DFT results

EAM (force field) run on Ta3Mo5 (I4/mmm, tetragonal) finished: shear modulus (Hill average) = 97.82 GPa, Young's modulus (Hill average) = 258.1 GPa, elastic constant C11 = 372.0 GPa, elastic constant C12 = 165.2 GPa, elastic constant C13 = 177.8 GPa, elastic constant C33 = 355.6 GPa
DFT (PBEsol) run on KBiSSe (R3m, rhombohedral) finished: shear modulus (Hill average) = 22.34 GPa, Young's modulus (Hill average) = 56.13 GPa, elastic constant C11 = 74.08 GPa, elastic constant C12 = 20.98 GPa, elastic constant C13 = 24.46 GPa
PET-MAD-S 1.6 (machine-learned potential) run on Pb3ZnS3Te (R3m, rhombohedral) finished: shear modulus (Hill average) = 11.27 GPa, Young's modulus (Hill average) = 29.97 GPa, elastic constant C11 = 64.42 GPa, elastic constant C12 = 41.68 GPa, elastic constant C13 = 17.52 GPa, elastic constant C33 = 25.85 GPa
PET-OMAD-S (machine-learned potential) run on CuHg2AlS4 (I-4, tetragonal) finished: shear modulus (Hill average) = 21.92 GPa, Young's modulus (Hill average) = 59.60 GPa, elastic constant C11 = 89.03 GPa, elastic constant C12 = 63.21 GPa, elastic constant C13 = 61.93 GPa, elastic constant C33 = 84.62 GPa
MACE-MPA-0 (machine-learned potential) run on YGe2TaO8 (I-4m2, tetragonal) finished: shear modulus (Hill average) = 75.62 GPa, Young's modulus (Hill average) = 199.8 GPa, elastic constant C11 = 309.4 GPa, elastic constant C12 = 74.47 GPa, elastic constant C13 = 131.6 GPa, elastic constant C33 = 418.3 GPa
MACE-MPA-0 (machine-learned potential) run on KRbEu2O4 (P2/m), 1 + 1 superlattice finished: shear modulus (Hill average) = 39.00 GPa, Young's modulus (Hill average) = 97.65 GPa, Poisson's ratio (Hill average) = 0.252, longitudinal speed of sound in a polycrystal = 4.546 km/s, transverse speed of sound in a polycrystal = 2.618 km/s, elastic Debye temperature = 330.5 K
SevenNet-l3i5 (machine-learned potential) run on ordered Cd0.2Hg0.4Zn0.4S (R3m, rhombohedral) finished: shear modulus (Hill average) = 16.96 GPa, Young's modulus (Hill average) = 46.20 GPa, elastic constant C11 = 79.29 GPa, elastic constant C12 = 42.64 GPa, elastic constant C13 = 40.00 GPa, elastic constant C33 = 101.7 GPa
SevenNet-l3i5 (machine-learned potential) run on La3Y2Ta2O12 (Cm, monoclinic) finished: shear modulus (Hill average) = 54.75 GPa, Young's modulus (Hill average) = 145.2 GPa, highest zone-centre vibration of the computed cell = 746.5 cm⁻¹, energy of mixing from La5Ta2O12 and Y5Ta2O12 in the C2/m structure = 17.64 meV/atom, Poisson's ratio (Hill average) = 0.326, longitudinal speed of sound in a polycrystal = 5.623 km/s
MACE-MPA-0+D3(BJ) (machine-learned potential) run on ordered SbSeI0.25Cl0.75 (Cm, monoclinic) finished: shear modulus (Hill average) = 8.18 GPa, Young's modulus (Hill average) = 21.28 GPa, highest zone-centre vibration of the computed cell = 231.3 cm⁻¹, energy of mixing from SbSeCl and SbSeI in the R-3m structure = 2.480 meV/atom, Poisson's ratio (Hill average) = 0.301
r2SCAN meta-GGA run on zinc-blende MgSe (F-43m, cubic) finished: shear modulus (Hill average) = 17.95 GPa, Young's modulus (Hill average) = 48.15 GPa, elastic constant C11 = 63.83 GPa, elastic constant C12 = 43.71 GPa, elastic constant C44 = 26.45 GPa, Poisson's ratio (Hill average) = 0.341
SevenNet-l3i5+D3(BJ) (machine-learned potential) run on Cd3Hg2Se4Te (Imm2) finished: shear modulus (Hill average) = 10.98 GPa, Young's modulus (Hill average) = 30.49 GPa, Poisson's ratio (Hill average) = 0.388, longitudinal speed of sound in a polycrystal = 3.039 km/s, transverse speed of sound in a polycrystal = 1.299 km/s, elastic Debye temperature = 140.4 K
SevenNet-0 (machine-learned potential) run on MgLaNi2Sb2 (P-3m1) finished: shear modulus (Hill average) = 22.28 GPa, Young's modulus (Hill average) = 61.12 GPa, elastic constant C11 = 122.8 GPa, elastic constant C12 = 69.86 GPa, elastic constant C13 = 61.06 GPa, elastic constant C33 = 95.39 GPa